DFT results

crystal	functional	barrier height for holes going from RuSb$_{2}$ to GaSb [eV]	barrier height for electrons going from GaSb to RuSb$_{2}$ [eV]
RuSb$_{2}$ (010)/GaSb (110)	r2SCAN+rVV10 with HSE06 band edges	-0.61	-0.70